crystal & space group & system & theory & remark & result & experiment \\
\hline
CaZn$_{2}$Br$_{6}$·6H$_{2}$O & C2/m & - & r2SCAN+rVV10 & - & Bader volume averaged over Ca sites 12.4 Å³; Bader volume averaged over Zn sites 13.7 Å³; Bader volume averaged over O sites 19.9 Å³; Bader volume averaged over H sites 2.5 Å³; Bader volume averaged over Br sites 38.4 Å³ & - \\
Cl8 Cs1 Rb1 Tl2 & I$\bar{4}$ & - & r2SCAN+rVV10 & - & minimum thallium–chlorine bond distance d$_{min}$ 2.46 Å; minimum rubidium–chlorine bond distance d$_{min}$ 3.33 Å; minimum cesium–chlorine bond distance d$_{min}$ 3.42 Å & - \\
Hf1 N4 Ti2 & Cmcm & - & r²SCAN & - & stiffness coefficient c$_{44}$ 170 GPa; stiffness coefficient c$_{55}$ 133 GPa; stiffness coefficient c$_{66}$ 185 GPa & - \\
wurtz-stannite AgCd$_{2}$GaS$_{4}$ & - & (100) face & r2SCAN+rVV10 & - & γ$_{surf}$ 0.56 J/m2 & - \\
Al3 Cu1 Sc3 Si2 & P$\bar{6}$2m & - & r²SCAN & - & Fermi-level density of states 0.44 per eV per atom & - \\
Pd1 Sn2 & Fm$\bar{3}$m & neutral O$_{\mathrm{i}}$ defect, palladium-rich, 24 atoms/cell & HSE06 & doubtful: it includes the strain energy of another functional's geometry & defect formation enthalpy ΔH$_{f}$ -0.01 eV & - \\
Ge1 Li2 Ra1 Se4 & I$\bar{4}$2m & - & r²SCAN & - & hole effective mass (harmonic mean over directions) 0.848 m₀ & - \\
Al1 Si1 Y1 & P31m & neutral B$_{\mathrm{i}}$ defect, supercell of 27 atoms & r2SCAN-L & - & average DOS within approximately ±0.4 eV of the Fermi level 0.386 states/eV per atom & - \\
As1 Ba1 Hg1 Rb1 & F$\bar{4}$3m & - & PET-OMAD-S (machine-learned potential) & - & lowest optical-branch frequency at the BZ center (negative for an imaginary mode) 46.68 cm⁻¹ & - \\
interface of In$_{0.1875}$Al$_{0.125}$Ga$_{0.6875}$As$_{0.3125}$P$_{0.6875}$ with Al$_{0.875}$Ga$_{0.125}$As$_{0.8125}$P$_{0.1875}$, strained to GaAs (001) & - & - & HSE06 + SOC & - & conduction-band edge of Al$_{0.875}$Ga$_{0.125}$As$_{0.8125}$P$_{0.1875}$ above that of In$_{0.1875}$Al$_{0.125}$Ga$_{0.6875}$As$_{0.3125}$P$_{0.6875}$ -0.206 eV; valence-band edge of In$_{0.1875}$Al$_{0.125}$Ga$_{0.6875}$As$_{0.3125}$P$_{0.6875}$ above that of Al$_{0.875}$Ga$_{0.125}$As$_{0.8125}$P$_{0.1875}$ 0.244 eV; theoretical band gap of In$_{0.1875}$Al$_{0.125}$Ga$_{0.6875}$As$_{0.3125}$P$_{0.6875}$ 1.91 eV; theoretical band gap of Al$_{0.875}$Ga$_{0.125}$As$_{0.8125}$P$_{0.1875}$ 1.95 eV & - \\
VS3O9 & Cc & - & r2SCAN+U & - & ⟨q$_{Bader}$⟩(V) 1.84 e; ⟨q$_{Bader}$⟩(S) 3.44 e; ⟨q$_{Bader}$⟩(O) -1.35 e & - \\
O5 Ta2 & C2 & - & r2SCANh & - & theoretical bandgap energy 3.69 eV & O5 Ta2 (phase not stated): band gap = 4.0 eV (approximate) \\